Simulation summary

Task: estimate the DFT-LDA result for hexagonal Hf3 N4 V1 (P6̄m2).
Answer: formation energy from the elements -1.83 eV/atom

Task: estimate the r²SCAN result for monoclinic Ca1 K2 O7 P2 (P2₁/c).
Answer: formation energy from the elements -2.74 eV/atom

Task: estimate the r²SCANh result for triclinic Cs4 Nb7 O42 Ti4 Tl1 Zr7 (P1).
Answer: formation energy from the elements -3.13 eV/atom

Q: What does DFT-LDA give for Hf3TeS5 (P31m) (remark: doubtful: it includes the strain energy of another functional's geometry)?
A: The formation energy from the elements is -1.53 eV/atom.

Task: estimate the r²SCAN+rVV10 result for monoclinic Cu2 Mg1 S4 Sn1 (Pm).
Answer: formation energy from the elements -0.68 eV/atom

Task: estimate the r²SCAN+rVV10 result for cubic Se1 Te3 (Im3̄m).
Answer: formation energy from the elements 0.11 eV/atom

Task: estimate the GGA-PBEsol result for D022 NbAl₃.
Answer: formation energy from the elements -0.43 eV/atom

As measured, O3 Pb1 Si1 (phase not stated) has a formation enthalpy of -1145.7 kJ/mol, or -2.3749 eV/atom (298 K).
Task: estimate the r²SCANh result for cubic O3 Pb1 Si1 (Pm3̄m).
Answer: formation energy from the elements -1.96 eV/atom

Q: What does r²SCAN+U give for Bi2NiSnO6 (P21/c)?
A: The formation energy from the elements is -1.48 eV/atom.

Task: estimate the r²SCAN+U+rVV10 result for Rb2VIBr5 (Imm2).
Answer: formation energy from the elements -1.32 eV/atom

Q: What does MS2 give for ScMoSnN (P63mc) (remark: doubtful: it includes the strain energy of another functional's geometry)?
A: The formation energy from the elements is -0.78 eV/atom.

Task: estimate the r²SCAN+rVV10 result for monoclinic Bi1 Sb1 Te4 Tl2 (P2/m).
Answer: formation energy from the elements -0.29 eV/atom